Within DFT-r2SCAN, ScYO3 (R-3) is found to have a 298 K rms displacement ⟨u_c²⟩^(1/2) of yttrium atoms of 0.070 Å, a root mean square atomic displacement (Y, ⊥ c, 298 K) of 0.067 Å, a 298 K rms displacement ⟨u_c²⟩^(1/2) of scandium atoms of 0.068 Å, a root mean square atomic displacement (Sc, ⊥ c, 298 K) of 0.063 Å, a 298 K rms displacement ⟨u_c²⟩^(1/2) of oxygen atoms of 0.081 Å and a root mean square atomic displacement (O, ⊥ c, 298 K) of 0.076 Å.
Within DFT-r2SCAN, stannite-type ZnCu2SiS4 is found to have a 298 K rms displacement ⟨u_c²⟩^(1/2) of copper atoms of 0.115 Å, a root mean square atomic displacement (Cu, ⊥ c, 298 K) of 0.118 Å, a 298 K rms displacement ⟨u_c²⟩^(1/2) of zinc atoms of 0.109 Å, a root mean square atomic displacement (Zn, ⊥ c, 298 K) of 0.102 Å, a 298 K rms displacement ⟨u_c²⟩^(1/2) of silicon atoms of 0.082 Å and a root mean square atomic displacement (Si, ⊥ c, 298 K) of 0.081 Å.
2H-NbLiS2 was studied in DFT-r2SCAN, where its 298 K rms displacement ⟨u_c²⟩^(1/2) of lithium atoms equals 0.118 Å, its root mean square atomic displacement (Li, ⊥ c, 298 K) equals 0.133 Å, its 298 K rms displacement ⟨u_c²⟩^(1/2) of niobium atoms equals 0.062 Å, its root mean square atomic displacement (Nb, ⊥ c, 298 K) equals 0.058 Å, its 298 K rms displacement ⟨u_c²⟩^(1/2) of sulfur atoms equals 0.071 Å and its root mean square atomic displacement (S, ⊥ c, 298 K) equals 0.070 Å.
Cu2MgSnTe4 (I-42m) was studied in r2SCAN+rVV10, where its 298 K rms displacement ⟨u_c²⟩^(1/2) of tellurium atoms equals 0.112 Å and its root mean square atomic displacement (Te, ⊥ c, 298 K) equals 0.118 Å.
Mn3AgO8 (C2/m) was studied in r2SCAN+U, where its RMS atomic displacement (Ag, a axis, 298 K) equals 0.099 Å, its r.m.s. amplitude of vibration of silver parallel to the b axis at 298 K equals 0.113 Å, its 298 K rms displacement ⟨u_c²⟩^(1/2) of silver atoms equals 0.078 Å, its RMS atomic displacement (Mn, a axis, 298 K) equals 0.074 Å, its r.m.s. amplitude of vibration of manganese parallel to the b axis at 298 K equals 0.068 Å and its 298 K rms displacement ⟨u_c²⟩^(1/2) of manganese atoms equals 0.082 Å.
Within r2SCAN+rVV10, HfZnBa2S5 (Cmc21) is found to have an RMS atomic displacement (Ba, a axis, 298 K) of 0.087 Å, a r.m.s. amplitude of vibration of barium parallel to the b axis at 298 K of 0.107 Å, a 298 K rms displacement ⟨u_c²⟩^(1/2) of barium atoms of 0.112 Å, an RMS atomic displacement (Zn, a axis, 298 K) of 0.105 Å, a r.m.s. amplitude of vibration of zinc parallel to the b axis at 298 K of 0.137 Å and a 298 K rms displacement ⟨u_c²⟩^(1/2) of zinc atoms of 0.119 Å.
T′-CuLa2O4 (I4/mmm) was studied in DFT-r2SCAN, where its 298 K rms displacement ⟨u_c²⟩^(1/2) of lanthanum atoms equals 0.066 Å, its root mean square atomic displacement (La, ⊥ c, 298 K) equals 0.066 Å, its 298 K rms displacement ⟨u_c²⟩^(1/2) of copper atoms equals 0.079 Å, its root mean square atomic displacement (Cu, ⊥ c, 298 K) equals 0.066 Å, its 298 K rms displacement ⟨u_c²⟩^(1/2) of oxygen atoms equals 0.096 Å and its root mean square atomic displacement (O, ⊥ c, 298 K) equals 0.081 Å.
Sc2BaSi3O10 (P21/m) was studied in DFT-r2SCAN, where its RMS atomic displacement (Ba, a axis, 298 K) equals 0.086 Å, its r.m.s. amplitude of vibration of barium parallel to the b axis at 298 K equals 0.089 Å, its 298 K rms displacement ⟨u_c²⟩^(1/2) of barium atoms equals 0.075 Å, its RMS atomic displacement (Sc, a axis, 298 K) equals 0.070 Å, its r.m.s. amplitude of vibration of scandium parallel to the b axis at 298 K equals 0.068 Å and its 298 K rms displacement ⟨u_c²⟩^(1/2) of scandium atoms equals 0.065 Å.
MoTbO4F (P21/c) was studied in DFT-r2SCAN, where its RMS atomic displacement (O, a axis, 298 K) equals 0.108 Å, its r.m.s. amplitude of vibration of oxygen parallel to the b axis at 298 K equals 0.104 Å, its 298 K rms displacement ⟨u_c²⟩^(1/2) of oxygen atoms equals 0.104 Å, its RMS atomic displacement (F, a axis, 298 K) equals 0.112 Å, its r.m.s. amplitude of vibration of fluorine parallel to the b axis at 298 K equals 0.099 Å and its 298 K rms displacement ⟨u_c²⟩^(1/2) of fluorine atoms equals 0.096 Å.
Within DFT-r2SCAN, Mn2Ba2OSe2F2 (I4/mmm) is found to have a 298 K rms displacement ⟨u_c²⟩^(1/2) of selenium atoms of 0.095 Å, a root mean square atomic displacement (Se, ⊥ c, 298 K) of 0.097 Å, a 298 K rms displacement ⟨u_c²⟩^(1/2) of fluorine atoms of 0.117 Å and a root mean square atomic displacement (F, ⊥ c, 298 K) of 0.106 Å.
Within DFT-r2SCAN, Cd2GeP4 (Pnma) is found to have an RMS atomic displacement (P, a axis, 298 K) of 0.096 Å, a r.m.s. amplitude of vibration of phosphorus parallel to the b axis at 298 K of 0.092 Å and a 298 K rms displacement ⟨u_c²⟩^(1/2) of phosphorus atoms of 0.094 Å.
Within r2SCAN+rVV10, C2H6MgO6 (P21/c) is found to have an RMS atomic displacement (Mg, a axis, 298 K) of 0.108 Å, a r.m.s. amplitude of vibration of magnesium parallel to the b axis at 298 K of 0.115 Å, a 298 K rms displacement ⟨u_c²⟩^(1/2) of magnesium atoms of 0.109 Å, an RMS atomic displacement (H, a axis, 298 K) of 0.182 Å, a r.m.s. amplitude of vibration of hydrogen parallel to the b axis at 298 K of 0.213 Å and a 298 K rms displacement ⟨u_c²⟩^(1/2) of hydrogen atoms of 0.213 Å.
LaCuW2O8 (P-1) was studied in DFT-r2SCAN, where its RMS atomic displacement (La, a axis, 298 K) equals 0.076 Å, its r.m.s. amplitude of vibration of lanthanum parallel to the b axis at 298 K equals 0.079 Å, its 298 K rms displacement ⟨u_c²⟩^(1/2) of lanthanum atoms equals 0.081 Å, its RMS atomic displacement (Cu, a axis, 298 K) equals 0.079 Å, its r.m.s. amplitude of vibration of copper parallel to the b axis at 298 K equals 0.137 Å and its 298 K rms displacement ⟨u_c²⟩^(1/2) of copper atoms equals 0.122 Å.
Within r2SCAN+rVV10, Cd2TeSe (P-4m2) is found to have a 298 K rms displacement ⟨u_c²⟩^(1/2) of cadmium atoms of 0.154 Å, a root mean square atomic displacement (Cd, ⊥ c, 298 K) of 0.153 Å, a 298 K rms displacement ⟨u_c²⟩^(1/2) of tellurium atoms of 0.130 Å, a root mean square atomic displacement (Te, ⊥ c, 298 K) of 0.134 Å, a 298 K rms displacement ⟨u_c²⟩^(1/2) of selenium atoms of 0.136 Å and a root mean square atomic displacement (Se, ⊥ c, 298 K) of 0.129 Å.
Within DFT-r2SCAN, Al3Sr3Ge2SbO14 (P321) is found to have a 298 K rms displacement ⟨u_c²⟩^(1/2) of strontium atoms of 0.083 Å, a root mean square atomic displacement (Sr, ⊥ c, 298 K) of 0.084 Å, a 298 K rms displacement ⟨u_c²⟩^(1/2) of aluminum atoms of 0.068 Å, a root mean square atomic displacement (Al, ⊥ c, 298 K) of 0.074 Å, a 298 K rms displacement ⟨u_c²⟩^(1/2) of germanium atoms of 0.069 Å and a root mean square atomic displacement (Ge, ⊥ c, 298 K) of 0.072 Å.
MnCoO4 (Pmc21) was studied in r2SCAN+U+rVV10, where its RMS atomic displacement (O, a axis, 298 K) equals 0.070 Å, its r.m.s. amplitude of vibration of oxygen parallel to the b axis at 298 K equals 0.070 Å and its 298 K rms displacement ⟨u_c²⟩^(1/2) of oxygen atoms equals 0.092 Å.
MgCaSrSbAs (Cmc21) was studied in r2SCAN+rVV10, where its RMS atomic displacement (As, a axis, 298 K) equals 0.091 Å, its r.m.s. amplitude of vibration of arsenic parallel to the b axis at 298 K equals 0.094 Å and its 298 K rms displacement ⟨u_c²⟩^(1/2) of arsenic atoms equals 0.090 Å.
Within DFT-r2SCAN, IrAsS (Pca21) is found to have an RMS atomic displacement (Ir, a axis, 298 K) of 0.047 Å, a r.m.s. amplitude of vibration of iridium parallel to the b axis at 298 K of 0.047 Å, a 298 K rms displacement ⟨u_c²⟩^(1/2) of iridium atoms of 0.048 Å, an RMS atomic displacement (As, a axis, 298 K) of 0.053 Å, a r.m.s. amplitude of vibration of arsenic parallel to the b axis at 298 K of 0.053 Å and a 298 K rms displacement ⟨u_c²⟩^(1/2) of arsenic atoms of 0.053 Å.
Within DFT-r2SCAN, YZn12 (I4/mmm) is found to have a 298 K rms displacement ⟨u_c²⟩^(1/2) of yttrium atoms of 0.080 Å, a root mean square atomic displacement (Y, ⊥ c, 298 K) of 0.072 Å, a 298 K rms displacement ⟨u_c²⟩^(1/2) of zinc atoms of 0.116 Å and a root mean square atomic displacement (Zn, ⊥ c, 298 K) of 0.096 Å.
Zn2Al2S5 (P21) was studied in DFT-r2SCAN, where its RMS atomic displacement (S, a axis, 298 K) equals 0.097 Å, its r.m.s. amplitude of vibration of sulfur parallel to the b axis at 298 K equals 0.095 Å and its 298 K rms displacement ⟨u_c²⟩^(1/2) of sulfur atoms equals 0.097 Å.
Within r2SCAN+U, Ti2S3O12 (P-1) is found to have an RMS atomic displacement (Ti, a axis, 298 K) of 0.082 Å, a r.m.s. amplitude of vibration of titanium parallel to the b axis at 298 K of 0.081 Å, a 298 K rms displacement ⟨u_c²⟩^(1/2) of titanium atoms of 0.081 Å, an RMS atomic displacement (S, a axis, 298 K) of 0.083 Å, a r.m.s. amplitude of vibration of sulfur parallel to the b axis at 298 K of 0.082 Å and a 298 K rms displacement ⟨u_c²⟩^(1/2) of sulfur atoms of 0.086 Å.
NaBa3RuO6 (R-3c) was studied in DFT-r2SCAN, where its 298 K rms displacement ⟨u_c²⟩^(1/2) of sodium atoms equals 0.086 Å, its root mean square atomic displacement (Na, ⊥ c, 298 K) equals 0.108 Å, its 298 K rms displacement ⟨u_c²⟩^(1/2) of barium atoms equals 0.084 Å, its root mean square atomic displacement (Ba, ⊥ c, 298 K) equals 0.082 Å, its 298 K rms displacement ⟨u_c²⟩^(1/2) of ruthenium atoms equals 0.063 Å and its root mean square atomic displacement (Ru, ⊥ c, 298 K) equals 0.062 Å.
TiLaLiO4 (P4/nmm) was studied in DFT-r2SCAN, where its 298 K rms displacement ⟨u_c²⟩^(1/2) of oxygen atoms equals 0.094 Å and its root mean square atomic displacement (O, ⊥ c, 298 K) equals 0.086 Å.
Within DFT-r2SCAN, CsH2PO2 (Pnma) is found to have an RMS atomic displacement (P, a axis, 298 K) of 0.243 Å, a r.m.s. amplitude of vibration of phosphorus parallel to the b axis at 298 K of 0.211 Å, a 298 K rms displacement ⟨u_c²⟩^(1/2) of phosphorus atoms of 0.220 Å, an RMS atomic displacement (O, a axis, 298 K) of 0.281 Å, a r.m.s. amplitude of vibration of oxygen parallel to the b axis at 298 K of 0.192 Å and a 298 K rms displacement ⟨u_c²⟩^(1/2) of oxygen atoms of 0.270 Å.
monoclinic ZnAs2 was studied in DFT-r2SCAN, where its RMS atomic displacement (Zn, a axis, 298 K) equals 0.104 Å, its r.m.s. amplitude of vibration of zinc parallel to the b axis at 298 K equals 0.105 Å, its 298 K rms displacement ⟨u_c²⟩^(1/2) of zinc atoms equals 0.103 Å, its RMS atomic displacement (As, a axis, 298 K) equals 0.090 Å, its r.m.s. amplitude of vibration of arsenic parallel to the b axis at 298 K equals 0.091 Å and its 298 K rms displacement ⟨u_c²⟩^(1/2) of arsenic atoms equals 0.091 Å.
ZnMn3Cr8S16 (R3m) was studied in DFT-r2SCAN, where its 298 K rms displacement ⟨u_c²⟩^(1/2) of zinc atoms equals 0.091 Å, its root mean square atomic displacement (Zn, ⊥ c, 298 K) equals 0.090 Å, its 298 K rms displacement ⟨u_c²⟩^(1/2) of manganese atoms equals 0.088 Å, its root mean square atomic displacement (Mn, ⊥ c, 298 K) equals 0.088 Å, its 298 K rms displacement ⟨u_c²⟩^(1/2) of chromium atoms equals 0.075 Å and its root mean square atomic displacement (Cr, ⊥ c, 298 K) equals 0.075 Å.
Within DFT-r2SCAN, PdK3H5 (P4/mbm) is found to have a 298 K rms displacement ⟨u_c²⟩^(1/2) of potassium atoms of 0.171 Å, a root mean square atomic displacement (K, ⊥ c, 298 K) of 0.172 Å, a 298 K rms displacement ⟨u_c²⟩^(1/2) of palladium atoms of 0.126 Å, a root mean square atomic displacement (Pd, ⊥ c, 298 K) of 0.136 Å, a 298 K rms displacement ⟨u_c²⟩^(1/2) of hydrogen atoms of 0.207 Å and a root mean square atomic displacement (H, ⊥ c, 298 K) of 0.238 Å.
La3NiInS7 (P63) was studied in DFT-r2SCAN, where its 298 K rms displacement ⟨u_c²⟩^(1/2) of lanthanum atoms equals 0.103 Å, its root mean square atomic displacement (La, ⊥ c, 298 K) equals 0.095 Å, its 298 K rms displacement ⟨u_c²⟩^(1/2) of nickel atoms equals 0.106 Å, its root mean square atomic displacement (Ni, ⊥ c, 298 K) equals 0.098 Å, its 298 K rms displacement ⟨u_c²⟩^(1/2) of indium atoms equals 0.085 Å and its root mean square atomic displacement (In, ⊥ c, 298 K) equals 0.112 Å.
Within DFT-r2SCAN, beta-Nb2CuO6 is found to have an RMS atomic displacement (Cu, a axis, 298 K) of 0.073 Å, a r.m.s. amplitude of vibration of copper parallel to the b axis at 298 K of 0.064 Å, a 298 K rms displacement ⟨u_c²⟩^(1/2) of copper atoms of 0.089 Å, an RMS atomic displacement (Nb, a axis, 298 K) of 0.063 Å, a r.m.s. amplitude of vibration of niobium parallel to the b axis at 298 K of 0.061 Å and a 298 K rms displacement ⟨u_c²⟩^(1/2) of niobium atoms of 0.062 Å.
Ca2BaTe3 (P-3m1) was studied in r2SCAN+rVV10, where its 298 K rms displacement ⟨u_c²⟩^(1/2) of barium atoms equals 0.110 Å, its root mean square atomic displacement (Ba, ⊥ c, 298 K) equals 0.105 Å, its 298 K rms displacement ⟨u_c²⟩^(1/2) of calcium atoms equals 0.111 Å, its root mean square atomic displacement (Ca, ⊥ c, 298 K) equals 0.112 Å, its 298 K rms displacement ⟨u_c²⟩^(1/2) of tellurium atoms equals 0.103 Å and its root mean square atomic displacement (Te, ⊥ c, 298 K) equals 0.104 Å.
MoSrO4 (P21/c) was studied in DFT-r2SCAN, where its RMS atomic displacement (Sr, a axis, 298 K) equals 0.112 Å, its r.m.s. amplitude of vibration of strontium parallel to the b axis at 298 K equals 0.098 Å, its 298 K rms displacement ⟨u_c²⟩^(1/2) of strontium atoms equals 0.102 Å, its RMS atomic displacement (Mo, a axis, 298 K) equals 0.090 Å, its r.m.s. amplitude of vibration of molybdenum parallel to the b axis at 298 K equals 0.091 Å and its 298 K rms displacement ⟨u_c²⟩^(1/2) of molybdenum atoms equals 0.093 Å.
Within r2SCAN+rVV10, Pb(IO3)2 (Pbcn) is found to have an RMS atomic displacement (O, a axis, 298 K) of 0.114 Å, a r.m.s. amplitude of vibration of oxygen parallel to the b axis at 298 K of 0.120 Å and a 298 K rms displacement ⟨u_c²⟩^(1/2) of oxygen atoms of 0.118 Å.